Within PET-OMat-S (machine-learned potential), Cr1 F5 Li2 O1 (space group Cm) is found to have a volume of the conventional unit cell of 213.2 Å³ and a number of atoms in the cell of 18.
Within PET-OMat-S (machine-learned potential), Al4 Co3 Rh1 (space group P4/mmm) is found to have a volume of the conventional unit cell (8 atoms) of 96.82 Å³.
Within rigid-ion Morse (force field), ZrSiO4 (space group C2) is found to have a volume of the conventional unit cell of 584.6 Å³ and a number of atoms in the cell of 24.
Within MACE-MPA-0 (machine-learned potential), Ti3NiGe2Si2 (space group Pmm2) is found to have a volume of the conventional unit cell of 118.6 Å³, a number of atoms in the cell of 8 and a volume per atom of 14.82 Å³.
Ge1 Mg2 O6 Sn1 (space group R3) was studied in MACE-MPA-0 (machine-learned potential), where its volume of the conventional unit cell (hexagonal axes) equals 320.6 Å³, its number of atoms in the cell equals 30 and its volume per atom equals 10.69 Å³.
Within GGA-PBE, F1 K1 (space group Fm-3m) is found to have a volume of the conventional unit cell of 159.4 Å³ and a number of atoms in the cell of 8.
Within r²SCAN, cubic GeTe is found to have a volume of the conventional unit cell (8 atoms) of 212.8 Å³.
CsCaFe2Cl8 (space group C2/m) was studied in r²SCAN+U+rVV10, where its volume of the conventional unit cell (24 atoms) equals 720.5 Å³.
Within PET-OMAD-S (machine-learned potential), Hf2 Nb1 Sc1 (space group Pmm2) is found to have a volume of the conventional unit cell (4 atoms) of 83.13 Å³.
Mg3 Te4 Zn1 (space group P-43m) was studied in PET-OMAD-S (machine-learned potential), where its volume of the conventional unit cell equals 255.6 Å³ and its number of formula units Z equals 1.
Within r²SCAN, Rb2Pt(IO3)6 (space group R-3) is found to have a volume of the conventional unit cell (hexagonal axes, 81 atoms) of 1301 Å³ and a volume per atom of 16.06 Å³.
Al1 N4 Sc3 (space group Pm-3m) was studied in PET-MAD-S 1.6 (machine-learned potential), where its volume of the conventional unit cell (8 atoms) equals 85.24 Å³.
Within GGA-PBEsol, CrMoPd8 (space group P4/m) (remark: not the ground state) is found to have a volume of the conventional unit cell of 143.8 Å³ and a number of formula units Z of 1.
Mn1 Ni2 Ta1 (space group I4/mmm) was studied in GGA-PBEsol, where its volume of the conventional unit cell equals 97.65 Å³ and its number of formula units Z equals 2.
La1 Pd2 Sn2 (space group C2/m) was studied in PET-OMat-S (machine-learned potential), where its volume of the conventional unit cell (10 atoms) equals 236.3 Å³.
Hf1 Ni1 P1 (space group P63/mmc) was studied in PET-OMat-S (machine-learned potential), where its volume of the conventional unit cell equals 87.14 Å³ and its number of formula units Z equals 2.